Computed values

compound	space group	system	functional	remark	total magnetic moment per atom [μB/atom]
O12Sc2Sn3Te	No. 65	-	r2SCAN	-	0.00
AsO6TiY	No. 149	-	r2SCAN+U+rVV10	-	0.00
Ti4GaAl3	Pmmm	-	r2SCAN	-	0.00
BeO5SiZr	No. 14	-	r2SCAN	-	0.00
Nb2Ti	No. 227	-	r2SCAN	-	0.37
CuCoAuSe3	P-3m1	-	r2SCAN+rVV10	-	0.00
Fe2MnNi	No. 123	biaxially strained by +1.6% in the (001) plane	OFR2	doubtful	0.79
I6Pu2Y	No. 12	-	r2SCAN+rVV10	-	1.39
Ge2LaRh3	No. 194	-	r2SCAN	-	0.00
Al2MgSc	No. 131	-	r2SCAN+rVV10	-	0.00
AuFe2Rh	No. 12	-	HSE06	doubtful: the run may have ended in a false, metastable or unconverged electronic or spin state	1.89
AgBi3CaRhTi	No. 156	-	r2SCAN	the magnetic order is undecided	0.00